DFT results

Crystal  Method  Remark  κ$_{e}$ + κ$_{ph}$ at 300 K [W m⁻¹ K⁻¹]  Electronic contribution to the thermal conductivity at 300 K [W m⁻¹ K⁻¹]  Lattice thermal conductivity at 300 K [W m⁻¹ K⁻¹]
amorphous MoYZrAl alloy (atomic ratio Mo:Y:Zr:Al = 51:20:17:12)  DFT (r2SCAN)  a learned potential made the glass; this method failed its lab check  5.06  4.52  0.53